{"formula": "CsAuHgTe2", "sg": "Cmme", "xc": "vdW-DF-cx", "hole mass (harmonic mean over directions) [m_e]": 0.433}
{"formula": "orthorhombic Ba6 Pt1 Rh1", "sg": "Amm2", "xc": "r²SCAN+rVV10", "formation energy [eV/atom]": -0.3}
{"formula": "In2GaAlTe4", "sg": "C2", "case": "(100) surface, 10.5 Å film", "xc": "DFT-PBEsol", "remark": "doubtful: the cells may differ in a second way, such as a distortion that only some of them made, so their differences needn't come from the stated change", "surface energy [J/m2]": 0.3}
{"formula": "trigonal Fe2 Ge1 Ni3", "sg": "P-3m1", "xc": "DFT (r2SCAN)", "formation energy [eV/atom]": -0.1}